crystal; space group; case; functional; remark; result
ordered Cd0.125Zn0.875Se; #216; valence-band holes; HSE06 + SOC; -; "Seebeck coefficient S at T = 600 K and doping concentration 1e+18 cm⁻³ 606 μV/K; Seebeck coefficient S at T = 600 K and doping concentration 1e+19 cm⁻³ 409 μV/K; Seebeck coefficient S at T = 600 K and doping concentration 1e+20 cm⁻³ 221 μV/K; Seebeck coefficient S at T = 600 K and doping concentration 1e+21 cm⁻³ 85 μV/K"
In7GeIrO8; #216; valence-band holes; HSE06 + SOC; -; "Seebeck coefficient S at T = 600 K and doping concentration 1e+18 cm⁻³ 799 μV/K; Seebeck coefficient S at T = 600 K and doping concentration 1e+19 cm⁻³ 600 μV/K; Seebeck coefficient S at T = 600 K and doping concentration 1e+20 cm⁻³ 402 μV/K; Seebeck coefficient S at T = 600 K and doping concentration 1e+21 cm⁻³ 201 μV/K"
epsilon-HfH2; #139; electrons in the conduction band; r2SCAN + SOC; The undoped crystal's own electrons and holes change the coefficient by 10 μV/K or more up to 10²¹ per cm³ at 300 K, up to 10²¹ at 600 K and up to 10²¹ at 900 K, and the second set's often at heavier doping and lower temperature too. Those values hang on the overlap, and on giving electrons and holes the same relaxation time. r2SCAN can close a real gap. HSE06 gives these bands no gap; "Seebeck coefficient S at T = 600 K and doping concentration 1e+18 cm⁻³ -10 μV/K; Seebeck coefficient S at T = 600 K and doping concentration 1e+19 cm⁻³ -10 μV/K; Seebeck coefficient S at T = 600 K and doping concentration 1e+20 cm⁻³ -11 μV/K; Seebeck coefficient S at T = 600 K and doping concentration 1e+21 cm⁻³ -14 μV/K"
MgPSeS2; #12; electrons in the conduction band; r2SCAN + SOC; -; "Seebeck coefficient S at T = 600 K and doping concentration 1e+18 cm⁻³ -640 μV/K; Seebeck coefficient S at T = 600 K and doping concentration 1e+19 cm⁻³ -443 μV/K; Seebeck coefficient S at T = 600 K and doping concentration 1e+20 cm⁻³ -250 μV/K; Seebeck coefficient S at T = 600 K and doping concentration 1e+21 cm⁻³ -95 μV/K"
Sr4PtO6; R-3c; holes; r2SCAN + SOC; The holes are so heavy that they may hop rather than move in bands, which the calculation assumes; "Seebeck coefficient S at T = 600 K and doping concentration 1e+18 cm⁻³ 792 μV/K; Seebeck coefficient S at T = 600 K and doping concentration 1e+19 cm⁻³ 594 μV/K; Seebeck coefficient S at T = 600 K and doping concentration 1e+20 cm⁻³ 395 μV/K; Seebeck coefficient S at T = 600 K and doping concentration 1e+21 cm⁻³ 193 μV/K"
cubic InN; -; valence-band holes; HSE06 + SOC; -; "Seebeck coefficient S at T = 600 K and doping concentration 1e+18 cm⁻³ 390 μV/K; Seebeck coefficient S at T = 600 K and doping concentration 1e+19 cm⁻³ 498 μV/K; Seebeck coefficient S at T = 600 K and doping concentration 1e+20 cm⁻³ 307 μV/K; Seebeck coefficient S at T = 600 K and doping concentration 1e+21 cm⁻³ 131 μV/K"
ordered In0.5Al0.5Sb; #122; valence-band holes; HSE06 + SOC; -; "Seebeck coefficient S at T = 600 K and doping concentration 1e+18 cm⁻³ 515 μV/K; Seebeck coefficient S at T = 600 K and doping concentration 1e+19 cm⁻³ 320 μV/K; Seebeck coefficient S at T = 600 K and doping concentration 1e+20 cm⁻³ 146 μV/K; Seebeck coefficient S at T = 600 K and doping concentration 1e+21 cm⁻³ 52 μV/K"
Ca2AlNbO6; #14; electrons in the conduction band; HSE06 + SOC; -; "Seebeck coefficient S at T = 600 K and doping concentration 1e+18 cm⁻³ -745 μV/K; Seebeck coefficient S at T = 600 K and doping concentration 1e+19 cm⁻³ -547 μV/K; Seebeck coefficient S at T = 600 K and doping concentration 1e+20 cm⁻³ -354 μV/K; Seebeck coefficient S at T = 600 K and doping concentration 1e+21 cm⁻³ -183 μV/K"
KCaBe2(BO3)2F; #163; valence-band holes; r2SCAN + SOC; -; "Seebeck coefficient S at T = 600 K and doping concentration 1e+18 cm⁻³ 807 μV/K; Seebeck coefficient S at T = 600 K and doping concentration 1e+19 cm⁻³ 608 μV/K; Seebeck coefficient S at T = 600 K and doping concentration 1e+20 cm⁻³ 410 μV/K; Seebeck coefficient S at T = 600 K and doping concentration 1e+21 cm⁻³ 210 μV/K"
Y3AlC; Pm-3m; holes; HSE06 + SOC; -; "Seebeck coefficient S at T = 600 K and doping concentration 1e+18 cm⁻³ -30 μV/K; Seebeck coefficient S at T = 600 K and doping concentration 1e+19 cm⁻³ -28 μV/K; Seebeck coefficient S at T = 600 K and doping concentration 1e+20 cm⁻³ -7 μV/K; Seebeck coefficient S at T = 600 K and doping concentration 1e+21 cm⁻³ 73 μV/K"
YF3; #63; electrons in the conduction band; HSE06 + SOC; -; "Seebeck coefficient S at T = 600 K and doping concentration 1e+18 cm⁻³ -638 μV/K; Seebeck coefficient S at T = 600 K and doping concentration 1e+19 cm⁻³ -440 μV/K; Seebeck coefficient S at T = 600 K and doping concentration 1e+20 cm⁻³ -248 μV/K; Seebeck coefficient S at T = 600 K and doping concentration 1e+21 cm⁻³ -98 μV/K"
BaAgSb; P63/mmc; electrons; r2SCAN + SOC; The undoped crystal's own electrons and holes change the coefficient by 10 μV/K or more up to 10¹⁸ per cm³ at 300 K, up to 10¹⁹ at 600 K and up to 10²⁰ at 900 K, and the second set's often at heavier doping and lower temperature too. Those values, of which some even have their sign reversed, hang on the gap, and on giving electrons and holes the same relaxation time. r2SCAN usually makes a gap too narrow. HSE06 gives these bands a gap of 0.33 eV; "Seebeck coefficient S at T = 600 K and doping concentration 1e+18 cm⁻³ -7 μV/K; Seebeck coefficient S at T = 600 K and doping concentration 1e+19 cm⁻³ -187 μV/K; Seebeck coefficient S at T = 600 K and doping concentration 1e+20 cm⁻³ -202 μV/K; Seebeck coefficient S at T = 600 K and doping concentration 1e+21 cm⁻³ -88 μV/K"
BaGaAlSe4; #125; electrons in the conduction band; r2SCAN + SOC; -; "Seebeck coefficient S at T = 600 K and doping concentration 1e+18 cm⁻³ -450 μV/K; Seebeck coefficient S at T = 600 K and doping concentration 1e+19 cm⁻³ -256 μV/K; Seebeck coefficient S at T = 600 K and doping concentration 1e+20 cm⁻³ -101 μV/K"
InBr3; C2/m; electrons; HSE06 + SOC; -; "Seebeck coefficient S at T = 600 K and doping concentration 1e+18 cm⁻³ -529 μV/K; Seebeck coefficient S at T = 600 K and doping concentration 1e+19 cm⁻³ -338 μV/K; Seebeck coefficient S at T = 600 K and doping concentration 1e+20 cm⁻³ -192 μV/K; Seebeck coefficient S at T = 600 K and doping concentration 1e+21 cm⁻³ -86 μV/K"
B2 TiOs; #221; electrons in the conduction band; HSE06 + SOC; -; "Seebeck coefficient S at T = 600 K and doping concentration 1e+18 cm⁻³ -1 μV/K; Seebeck coefficient S at T = 600 K and doping concentration 1e+19 cm⁻³ -1 μV/K; Seebeck coefficient S at T = 600 K and doping concentration 1e+20 cm⁻³ -1 μV/K; Seebeck coefficient S at T = 600 K and doping concentration 1e+21 cm⁻³ -2 μV/K"
rhombohedral perovskite BiAlO3; -; electrons in the conduction band; HSE06 + SOC; -; "Seebeck coefficient S at T = 600 K and doping concentration 1e+18 cm⁻³ -576 μV/K; Seebeck coefficient S at T = 600 K and doping concentration 1e+19 cm⁻³ -379 μV/K; Seebeck coefficient S at T = 600 K and doping concentration 1e+20 cm⁻³ -190 μV/K; Seebeck coefficient S at T = 600 K and doping concentration 1e+21 cm⁻³ -58 μV/K"
ScVO4; #63; valence-band holes; HSE06 + SOC; -; "Seebeck coefficient S at T = 600 K and doping concentration 1e+18 cm⁻³ 779 μV/K; Seebeck coefficient S at T = 600 K and doping concentration 1e+19 cm⁻³ 581 μV/K; Seebeck coefficient S at T = 600 K and doping concentration 1e+20 cm⁻³ 383 μV/K; Seebeck coefficient S at T = 600 K and doping concentration 1e+21 cm⁻³ 185 μV/K"
Zr3Pt4Sb4; #121; electrons in the conduction band; HSE06 + SOC; -; "Seebeck coefficient S at T = 600 K and doping concentration 1e+18 cm⁻³ -596 μV/K; Seebeck coefficient S at T = 600 K and doping concentration 1e+19 cm⁻³ -401 μV/K; Seebeck coefficient S at T = 600 K and doping concentration 1e+20 cm⁻³ -229 μV/K; Seebeck coefficient S at T = 600 K and doping concentration 1e+21 cm⁻³ -107 μV/K"
BaLa2In2S7; Pbam; holes; HSE06 + SOC; -; "Seebeck coefficient S at T = 600 K and doping concentration 1e+18 cm⁻³ 642 μV/K; Seebeck coefficient S at T = 600 K and doping concentration 1e+19 cm⁻³ 446 μV/K; Seebeck coefficient S at T = 600 K and doping concentration 1e+20 cm⁻³ 266 μV/K; Seebeck coefficient S at T = 600 K and doping concentration 1e+21 cm⁻³ 133 μV/K"
NaDySe2; R-3m; electrons; r2SCAN + SOC; -; "Seebeck coefficient S at T = 600 K and doping concentration 1e+18 cm⁻³ -618 μV/K; Seebeck coefficient S at T = 600 K and doping concentration 1e+19 cm⁻³ -420 μV/K; Seebeck coefficient S at T = 600 K and doping concentration 1e+20 cm⁻³ -229 μV/K; Seebeck coefficient S at T = 600 K and doping concentration 1e+21 cm⁻³ -80 μV/K"
BaCaZnP2; #36; electrons in the conduction band; HSE06 + SOC; -; "Seebeck coefficient S at T = 600 K and doping concentration 1e+18 cm⁻³ -485 μV/K; Seebeck coefficient S at T = 600 K and doping concentration 1e+19 cm⁻³ -290 μV/K; Seebeck coefficient S at T = 600 K and doping concentration 1e+20 cm⁻³ -121 μV/K"
wurtzite-stannite Cu2CdGeS4; #31; electrons in the conduction band; r2SCAN + SOC; The undoped crystal's own electrons and holes change the coefficient by 10 μV/K or more up to 10¹⁸ per cm³ at 900 K, and the second set's often at heavier doping and lower temperature too. Those values hang on the gap, and on giving electrons and holes the same relaxation time. r2SCAN usually makes a gap too narrow. HSE06 gives these bands a gap of 1.67 eV; "Seebeck coefficient S at T = 600 K and doping concentration 1e+18 cm⁻³ -353 μV/K; Seebeck coefficient S at T = 600 K and doping concentration 1e+19 cm⁻³ -172 μV/K; Seebeck coefficient S at T = 600 K and doping concentration 1e+20 cm⁻³ -59 μV/K"
Ca5P8; #12; valence-band holes; HSE06 + SOC; -; "Seebeck coefficient S at T = 600 K and doping concentration 1e+18 cm⁻³ 639 μV/K; Seebeck coefficient S at T = 600 K and doping concentration 1e+19 cm⁻³ 441 μV/K; Seebeck coefficient S at T = 600 K and doping concentration 1e+20 cm⁻³ 250 μV/K; Seebeck coefficient S at T = 600 K and doping concentration 1e+21 cm⁻³ 97 μV/K"
Ba2ZnF6; #64; electrons in the conduction band; HSE06 + SOC; -; "Seebeck coefficient S at T = 600 K and doping concentration 1e+18 cm⁻³ -514 μV/K; Seebeck coefficient S at T = 600 K and doping concentration 1e+19 cm⁻³ -318 μV/K; Seebeck coefficient S at T = 600 K and doping concentration 1e+20 cm⁻³ -140 μV/K"